Simulation summary

With r²SCAN, we obtain for a-Fe-Ni-B-Co (24 at.% Ni, 12 at.% B and 12 at.% Co, balance Fe) (remark: a learned potential made the glass; some cells are partly ordered) a harmonic specific heat at 100 K of 0.236 J/(g K), a harmonic specific heat at 150 K of 0.328 J/(g K), a harmonic specific heat at 200 K of 0.379 J/(g K), a harmonic specific heat at 250 K of 0.410 J/(g K), a harmonic specific heat at 300 K of 0.429 J/(g K) and a harmonic specific heat at 400 K of 0.451 J/(g K).
With r²SCAN+rVV10, we obtain for non-crystalline Si$_{3}$N$_{2}$ (2.467 g/cm3) (remark: a learned potential made the glass) a harmonic specific heat at 100 K of 0.216 J/(g K), a harmonic specific heat at 150 K of 0.381 J/(g K), a harmonic specific heat at 200 K of 0.520 J/(g K), a harmonic specific heat at 250 K of 0.633 J/(g K), a harmonic specific heat at 300 K of 0.722 J/(g K) and a harmonic specific heat at 400 K of 0.846 J/(g K).
Calculations on non-crystalline C-H-Si-O (13 at.% H, 11 at.% Si and 7 at.% O, balance C, 2.649 g/cm3) with r²SCAN+rVV10 (remark: a learned potential made the glass) yield a harmonic specific heat at 500 K of 1.21 J/(g K) and a harmonic specific heat at 600 K of 1.36 J/(g K).
Calculations on non-crystalline IGTO (In:Sn:Ga = 64:24:12) with r²SCAN+rVV10 (remark: a learned potential made the glass) yield a harmonic specific heat at 100 K of 0.165 J/(g K), a harmonic specific heat at 150 K of 0.241 J/(g K), a harmonic specific heat at 200 K of 0.299 J/(g K), a harmonic specific heat at 250 K of 0.342 J/(g K), a harmonic specific heat at 300 K of 0.373 J/(g K) and a harmonic specific heat at 400 K of 0.412 J/(g K).
With r²SCAN+rVV10, we obtain for amorphous Ta70Si30 oxide (remark: a learned potential made the glass) a harmonic specific heat at 500 K of 0.412 J/(g K) and a harmonic specific heat at 600 K of 0.430 J/(g K).
With r²SCAN+rVV10, we obtain for non-crystalline Ge-Se-As (40 at.% Se and 17 at.% As, balance Ge) (remark: a learned potential made the glass) a harmonic specific heat at 500 K of 0.324 J/(g K) and a harmonic specific heat at 600 K of 0.325 J/(g K).
Calculations on non-crystalline hafnium zirconium lanthanum titanium oxide (Zr/(Hf+Zr+La+Ti) = 0.29, La/(Hf+Zr+La+Ti) = 0.21, Ti/(Hf+Zr+La+Ti) = 0.19) with r²SCAN+rVV10 (remark: a learned potential made the glass) yield a harmonic specific heat at 500 K of 0.431 J/(g K) and a harmonic specific heat at 600 K of 0.445 J/(g K).
Calculations on non-crystalline lanthanum strontium zirconium hafnium oxide (Sr/(La+Sr+Zr+Hf) = 0.35, Zr/(La+Sr+Zr+Hf) = 0.17, Hf/(La+Sr+Zr+Hf) = 0.08) with r²SCAN+rVV10 (remark: a learned potential made the glass) yield a harmonic specific heat at 500 K of 0.410 J/(g K) and a harmonic specific heat at 600 K of 0.418 J/(g K).
Calculations on non-crystalline SiAlZrYON (27 at.% Si, 5 at.% Al, 3.5 at.% Zr, 3.1 at.% Y, 38.1 at.% O and 23.3 at.% N) with r²SCAN+rVV10 (remark: a learned potential made the glass) yield a harmonic specific heat at 100 K of 0.200 J/(g K), a harmonic specific heat at 150 K of 0.334 J/(g K), a harmonic specific heat at 200 K of 0.451 J/(g K), a harmonic specific heat at 250 K of 0.549 J/(g K), a harmonic specific heat at 300 K of 0.630 J/(g K) and a harmonic specific heat at 400 K of 0.749 J/(g K).
With r²SCAN+rVV10, we obtain for non-crystalline (In$_{0.81}$Ga$_{0.19}$)$_{2}$O$_{3}$ (remark: a learned potential made the glass) a harmonic specific heat at 100 K of 0.170 J/(g K), a harmonic specific heat at 150 K of 0.246 J/(g K), a harmonic specific heat at 200 K of 0.305 J/(g K), a harmonic specific heat at 250 K of 0.347 J/(g K), a harmonic specific heat at 300 K of 0.377 J/(g K) and a harmonic specific heat at 400 K of 0.415 J/(g K).
Calculations on non-crystalline Cu-N-Ti-Ni (16 at.% N, 14 at.% Ti and 7 at.% Ni, balance Cu) with r²SCAN (remark: a learned potential made the glass; the alloy has partly unmixed; some cells are partly ordered) yield a harmonic specific heat at 500 K of 0.447 J/(g K) and a harmonic specific heat at 600 K of 0.454 J/(g K).
With r²SCAN+rVV10, we obtain for non-crystalline Te-As (19 at.% As, balance Te) (remark: a learned potential made the glass) a harmonic specific heat at 500 K of 0.210 J/(g K) and a harmonic specific heat at 600 K of 0.211 J/(g K).
Calculations on non-crystalline Te-Se-Si (46 at.% Se and 5 at.% Si, balance Te) with r²SCAN+rVV10 (remark: a learned potential made the glass) yield a harmonic specific heat at 100 K of 0.192 J/(g K), a harmonic specific heat at 150 K of 0.217 J/(g K), a harmonic specific heat at 200 K of 0.229 J/(g K), a harmonic specific heat at 250 K of 0.235 J/(g K), a harmonic specific heat at 300 K of 0.239 J/(g K) and a harmonic specific heat at 400 K of 0.243 J/(g K).
With r²SCAN+rVV10, we obtain for non-crystalline Se-Ge-Sb (33 at.% Ge and 20 at.% Sb, balance Se) (remark: a learned potential made the glass) a harmonic specific heat at 500 K of 0.287 J/(g K) and a harmonic specific heat at 600 K of 0.289 J/(g K).
With r²SCAN+rVV10, we obtain for non-crystalline zirconium yttrium oxide (Zr$_{0.76}$Y$_{0.24}$O$_{1.88}$) (remark: a learned potential made the glass) a harmonic specific heat at 100 K of 0.178 J/(g K), a harmonic specific heat at 150 K of 0.281 J/(g K), a harmonic specific heat at 200 K of 0.360 J/(g K), a harmonic specific heat at 250 K of 0.417 J/(g K), a harmonic specific heat at 300 K of 0.457 J/(g K) and a harmonic specific heat at 400 K of 0.508 J/(g K).
With r²SCAN, we obtain for amorphous Mo51Si49 (remark: a learned potential made the glass) a harmonic specific heat at 100 K of 0.179 J/(g K), a harmonic specific heat at 150 K of 0.257 J/(g K), a harmonic specific heat at 200 K of 0.303 J/(g K), a harmonic specific heat at 250 K of 0.331 J/(g K), a harmonic specific heat at 300 K of 0.349 J/(g K) and a harmonic specific heat at 400 K of 0.369 J/(g K).